{"formula": "La2 P2 Pd1 Rh1", "sg": "No. 187", "xc": "r2SCAN", "color coordinate L*": 66, "CIELAB a* (+ red, − green)": 15, "CIE 1976 b* coordinate": -7, "C*": 16}
{"formula": "Al6 In1 N7", "sg": "No. 160", "xc": "HSE12s", "theoretical smallest direct gap [eV]": 2.644}
{"formula": "bromapatite (Ca₅(PO₄)₃Br)", "case": "temperature: 300 K", "xc": "r2SCAN", "heat-carrier mean free path (median) [nm]": 10, "median group velocity of heat-carrying phonons [km s⁻¹]": 2.9, "κ-weighted median phonon relaxation time [ps]": 3.5}
{"formula": "Al1 Sb3 Sr3", "sg": "No. 64", "case": "lanthanum on the strontium site (La_Sr), Wyckoff position 16g (0.18, 0.2, 0.87), chemical potential limit giving the lowest defect formation energy", "xc": "r2SCAN+rVV10 with HSE06 band edges", "remark": "further charges may be stable", "formation energy E_f of the defect with charge +1 for a Fermi level at the top of the valence band [eV]": -0.21, "formation energy E_f of the defect with charge -1 for a Fermi level at the top of the valence band [eV]": 2.26, "formation energy E_f of the defect with charge -2 for a Fermi level at the top of the valence band [eV]": 3.74}
{"formula": "Cu₃(PO₄)₂ (copper(II) phosphate)", "sg": "No. 2", "case": "temperature: 600 K", "xc": "r2SCAN", "cutoff frequency for 50% of the phonon heat transport [cm^-1]": 77, "cutoff frequency for 90% of the phonon heat transport [cm^-1]": 247}
{"formula": "Al7 B1 N8", "sg": "No. 8", "case": "neutral vacancy on the boron sublattice (V_B), B-rich growth conditions", "xc": "r2SCAN", "formation energy without structural relaxation [eV]": 9.10, "total magnetic moment change ΔM [Bohr magnetons]": 3}
{"formula": "AmMo(PO4)2", "sg": "C2/m", "xc": "r2SCAN+U", "remark": "One compound that might be among its lowest competing phases, AmMo5O8 (structure by analogy, space group P2_1/c, with 56 atoms in its primitive cell), went uncalculated, so the energy above the hull may be too low", "E_above_hull [meV atom⁻¹]": 30}
{"formula": "Ba1 Cu1 Ga3", "sg": "No. 107", "xc": "LDA", "theoretical band gap Eg [eV]": 0.0}
{"formula": "Al1 In1 Li2 S3 Se1", "sg": "No. 8", "xc": "PET-MAD-S 1.6 (machine-learned potential)", "polycrystalline shear wave velocity [km s⁻¹]": 2.618, "θD from the mean sound velocity [K]": 311.0}
{"formula": "Co2 Mo1 Pt4 W1", "sg": "No. 12", "case": "(2+2) SL", "xc": "r2SCAN", "electronic DOS in a window of about ±0.4 eV centered on the Fermi energy [states/eV per atom]": 0.867, "spin polarization near the Fermi level [%]": -13.70, "largest on-site spin moment [Bohr magnetons]": 1.701}
{"formula": "B2 Ba1 Pt7 Sr2", "sg": "No. 166", "xc": "r2SCAN", "unscreened intraband plasma energy [eV]": 3.15, "minimum Drude plasma frequency over polarization directions [eV]": 2.63, "lowest plasmon energy ħω_pl [eV]": 12.39, "quasi-static Q_LSPR (−ε1/ε2) at 633 nm": 0.35, "absorptance averaged over the solar spectrum in the opaque limit [%]": 41, "T_lum (film thickness 10 nm) [%]": 31}
{"formula": "AmI₃ (americium triiodide)", "sg": "No. 148", "xc": "HSE06", "theoretical min. direct gap [eV]": 1.11}